Calculated properties

crystal	space group	theory	resistivity at 300 K of a square wire 8 nm wide in r2SCAN [μΩ cm]
orthorhombic intermetallic MgAgAl	Cmcm	DFT (r2SCAN)	31.0